DFT results

r2SCAN+rVV10 with HSE06 band edges gives Se_i in Cd3Te2Se (space group Cc) a number of unpaired electrons per defect of charge +2 of 0.00, a number of unpaired electrons per defect of charge +1 of 1 and a number of unpaired electrons per defect of charge 0 of 0.00. r2SCAN+rVV10 with HSE06 band edges predicts that Se_S in ordered SrSe0.25S0.75 (space group C2/m) (2d site at (0, 0.5, 0.5)) has a number of unpaired electrons per defect of charge +1 of 1 and a number of unpaired electrons per defect of charge 0 of 0.00. r2SCAN with HSE06 band edges predicts that C_N in ordered Sc0.125Ga0.875N (space group Cm) (crystallographic site 2a located at 0.69, 0, 0.0) (remark: further charges may be stable) has a number of unpaired electrons per defect of charge +3 of 0.00, a number of unpaired electrons per defect of charge +1 of 2, a number of unpaired electrons per defect of charge 0 of 1 and a number of unpaired electrons per defect of charge -1 of 0.00. r2SCAN+rVV10 with HSE06 band edges gives La_Ba in BaGeSiS4 (space group P2_1/m) (remark: further charges may be stable) a number of unpaired electrons per defect of charge +1 of 0.00 and a number of unpaired electrons per defect of charge 0 of 1.